Within r2SCAN+rVV10, SiTe₃ (space group P4₁, #76) is found to have a unit cell volume (16 atoms) of 528.3 Å³.
HfGeTe4 (space group Cmc21) was studied in r2SCAN+D4, where its unit cell volume (24 atoms) equals 722.4 Å³.
Within optB88-vdW, B2NP (space group P3m1) is found to have a unit cell volume (4 atoms) of 36.21 Å³.
Within PET-OMAD-S+D3(BJ) (machine-learned potential), BiSbSe₃ (space group R3m, #160) is found to have a unit cell volume (hexagonal axes) of 385.2 Å³ and a number of atoms in the cell of 15.
ZrSnSSe₃ (space group Cm, #8) was studied in PET-OMat-S+D3(BJ) (machine-learned potential), where its unit cell volume equals 294.3 Å³ and its number of atoms in the cell equals 12.
Within HSE06+D3, Sr₃CaH₄Br₄ (space group P4mm, #99) is found to have a unit cell volume of 238.6 Å³ and a number of atoms in the cell of 12.
Within GGA-PBE, Ni2Pt2GeSi3 (space group Pm) is found to have a unit cell volume (8 atoms) of 114.3 Å³.
TiNi₈ (space group I4/mmm, #139) was studied in EAM (force field), where its unit cell volume (18 atoms) equals 205.8 Å³.